Compound  Method  S 3p PDOS per atom integrated over occupied states  Centre of gravity of the occupied S 3p states with respect to the Fermi energy [eV]
shandite-type Pd₃Pb₂S₂  r2SCAN meta-GGA  4.5  -3.74